DFT results

Co2GeSi (space group P21) was studied in PBE, where its volume of the conventional unit cell equals 93.64 Å³, its number of formula units Z equals 2 and its volume per atom equals 11.71 Å³.